r²SCAN with HSE06 band edges predicts that O vacancy in BaCa2(CO3)2F2 (Cmcm) (site 16h at 0.2 0.16 0.13) (remark: further charges may be stable) has a unpaired electrons (charge +2) of 0.00, a unpaired electrons (charge +1) of 1 and a unpaired electrons (charge 0) of 0.00.
PBEsol gives NbCoSi (F-43m) (remark: doubtful) a mean electronic relative permittivity of 22.53 and a long-wavelength refractive index (mean over directions) of 4.747.
r²SCAN+rVV10 gives Rb2HfTeS2 (Cmcm) an electron density of states mass of 1.4 m_e, an effective density of conduction states at 300 K of 3.9e+19 per cm³, a distance to the next conduction band of 0.73 eV, a hole mass of 0.96 m_e, a hole density of states mass of 1.6 m_e and an effective density of valence states at 300 K of 5.2e+19 per cm³.
r²SCAN+rVV10 gives monoclinic In3SiF7 (No. 8) an exfoliation energy of 20.4 meV/Å², an exfoliation energy of 55 meV/atom, an exfoliation energy without relaxing the layer of 40.5 meV/Å² and a layer step in vacuum level of 0.94 eV.
r²SCAN+SOC gives orthorhombic SnSiP3 (No. 62) (remark: The undoped crystal's own electrons and holes change the coefficient by 10 μV/K or more up to 10²¹ per cm³ at 300 K, up to 10²¹ at 600 K and up to 10²¹ at 900 K, and the second set's often at heavier doping and lower temperature too. Those values, of which some even have their sign reversed, hang on the overlap, and on giving electrons and holes the same relaxation time. r2SCAN can close a real gap. HSE06 gives these bands no gap) a undoped Seebeck coefficient with scattering by density of states (300 K) of -15 μV/K, a undoped Seebeck coefficient with scattering by density of states (600 K) of -14 μV/K and a undoped Seebeck coefficient with scattering by density of states (900 K) of -14 μV/K.
r2SCAN predicts that tetragonal LiIrSn4 intermetallic (No. 140) has an electrons per atom (filled shells, Ir 5d) of 8.2, a band centre from the Fermi level (filled shells, Ir 5d) of -3.37 eV, an electrons per atom (filled shells, Sn 5s) of 1.5, a band centre from the Fermi level (filled shells, Sn 5s) of -7.54 eV, an electrons per atom (filled shells, Sn 5p) of 2.6 and a band centre from the Fermi level (filled shells, Sn 5p) of -3.77 eV.
r²SCAN+rVV10 shifted to the HSE06 gap gives orthorhombic C5H4O3 (No. 19) a refractive index at long wavelengths of 1.66, an electronic permittivity of 2.77, a refractive index at 589 nm of 1.69, a birefringence at long wavelengths of 0.092, a birefringence at 589 nm of 0.089 and a Abbe number of 31.
r2SCAN gives the (20-23) surface of hexagonal ErZnTl intermetallic (No. 194) (terminated by Zn over Tl) a work function of 3.90 eV.
HSE06 with r²SCAN's spin-orbit shift predicts that the 2D heterostructure ZrSeS/HfSe2 has a calculated lower sheet's gap of 1.132 eV and a calculated upper sheet's gap of 1.376 eV.
optPBE-vdW predicts that orthorhombic ordered InP0.75Sb0.25 (No. 38) (remark: without LO-TO splitting) has a highest zone-center phonon frequency of 288 cm⁻¹.
r²SCAN+SOC gives orthorhombic SrYCuSe2S (No. 63) a undoped conductivity over relaxation time (900 K) of 0.0015 ×10¹⁸ per Ω m s.
r2SCAN predicts that Sc4PtAl (F-43m) has a net spin moment (with spin-orbit coupling) of 0.72 μB per formula unit.